Calculated properties

- Ag3VTe4 in P-43m: r²SCAN+rVV10 and r²SCAN centre of the most intense infrared absorption band 258 cm^-1, highest infrared intensity among the vibrational modes 83.5 km/mol, total integrated IR intensity 171 km/mol, highest infrared-active longitudinal optical mode frequency 259 cm^-1
- tetragonal InGaP2(112) [zincblende (110)] with a cubic BeTe(110) overlayer: r²SCAN+rVV10 (remark: not checked against measurements) VBO (BeTe relative to InGaP2) 0.21 eV, CBO (BeTe relative to InGaP2) 0.86 eV
- Pd2P in Fm-3m: LDA lowest Γ-point phonon frequency excluding acoustic modes (imaginary reported as negative) 166.2 cm^-1
- Nb3Au4 in I4/mmm: SG4 calculated E_gap 0.00 eV
- W3Te2Se4 in P-6m2: r²SCAN+rVV10 nearest-neighbour bond length d(W–Se) 2.55 Å, nearest-neighbour bond length d(W–Te) 2.70 Å
- NiZnAs in P4/nmm: r2SCAN enthalpy of formation -0.25 eV per atom
- CaAuB in P-6m2: LDA lowest Γ-point phonon frequency excluding acoustic modes (imaginary reported as negative) 158.5 cm^-1
- Ru2Pt in P-6m2: PBEsol (remark: without LO-TO splitting) highest optical phonon frequency at Γ 286 cm^-1